Calculated properties

cobalt orthoborate (Co₃(BO₃)₂) (Pnnm), (001) surface, terminated by Co over 2 O, from the bulk band edges
functional: hybrid DFT (HSE06)
surface ionization energy: 6.25 eV

lithium barium phosphate (LiBaPO₄) (P31c)
functional: DFT (r2SCAN)
mean on site force constant (Li): 90 N/m
mean on site force constant (Ba): 91 N/m
mean on site force constant (P): 1021 N/m
mean on site force constant (O): 320 N/m